Simulation summary

r2SCAN meta-GGA gives Ru4K2As3P (space group Amm2) a volume of the unit cell of 425.2 Å³ and a number of formula units Z of 2.

r2SCAN meta-GGA predicts that LiYS2 (space group R-3m) has a volume of the unit cell (hexagonal axes) of 245.2 Å³, a number of formula units Z of 3 and a volume per atom of 20.43 Å³.

r2SCAN meta-GGA gives ScAg2Zn3 (space group P6/mmm) a volume of the unit cell of 101.7 Å³, a number of formula units Z of 1 and a volume per atom of 16.95 Å³.

DFT (PBEsol) predicts that Ga5Sb2As3 (space group Cm) has a unit-cell volume (20 atoms) of 497.9 Å³.

HSE12 predicts that AuLaSO2 (space group P2_1) has a volume of the unit cell (Z = 2) of 203.7 Å³.

MACE-MPA-0+D3(BJ) (machine-learned potential) gives SnTiPb2O6 (space group P4mm) a unit cell volume (10 atoms) of 132.1 Å³.

r2SCAN meta-GGA gives BiRuLaO6 (space group P312) a conventional cell volume of 132.1 Å³ and a number of atoms in the cell of 9.

rev-vdW-DF2 gives alpha-zirconium a volume of the conventional unit cell (2 atoms) of 45.74 Å³.

r2SCAN+rVV10 gives LiNaCsSb (space group Pmn2_1) a unit cell volume of 278.2 Å³ and a number of formula units Z of 2.

CHGNet 0.3.0 (machine-learned potential) gives zinc silicon nitride (ZnSiN2) (space group P3m1) a volume of the conventional unit cell (Z = 1) of 43.17 Å³.

DFT-LDA gives InCoFeHf (space group F-43m) a unit-cell volume (Z = 4) of 224.3 Å³.

r2SCAN meta-GGA gives BaZnPtTe3 (space group P4/nmm) a volume of the unit cell of 376.7 Å³ and a number of atoms in the cell of 12.

DFT-LDA gives GaBiS3 (space group P2_1/m) (remark: doubtful: it relaxed to a cell whose proportions differ from the given one's by over 8%) a volume of the unit cell of 241.1 Å³ and a number of formula units Z of 2.

r2SCAN meta-GGA gives Cu3RhSr (space group Cmcm) a volume of the unit cell of 340.6 Å³, a number of formula units Z of 4 and a volume per atom of 17.03 Å³.

r2SCAN meta-GGA gives Cr3Ti2Si (space group P6_3/mmc) a unit cell volume of 158.5 Å³ and a number of atoms in the cell of 12.

r2SCAN meta-GGA gives diamond-cubic germanium a unit cell volume (8 atoms) of 182.9 Å³.

DFT-LDA gives Ni8Ru (space group I4/mmm) a volume of the unit cell (Z = 2) of 187.4 Å³ and a volume per atom of 10.41 Å³.

HSE06+D3 gives IrPS3Se (space group C2/m) a conventional cell volume (24 atoms) of 506.0 Å³.

r2SCAN0 gives Ga2Sr3O6 (space group P2_1/c) a volume of the unit cell (Z = 2) of 353.5 Å³.

r2SCAN meta-GGA predicts that BaTeF6 (space group Fdd2) has a unit cell volume (128 atoms) of 2065 Å³.

r2SCAN meta-GGA predicts that HgNa2Cs2As2 (space group R-3m) has a volume of the conventional unit cell (hexagonal axes, 21 atoms) of 805.5 Å³.

HSE06 hybrid DFT predicts that Ga2InP2Sb (space group Imm2) has a cell volume V of 297.0 Å³ and a number of formula units Z of 2.

rev-vdW-DF2 predicts that In3CsBr4 (space group Cmmm) has a cell volume V of 631.5 Å³ and a number of formula units Z of 2.

DFT (PBE) predicts that cubic SrF2 (space group Fm-3m) has a cell volume (12 atoms) of 201.7 Å³.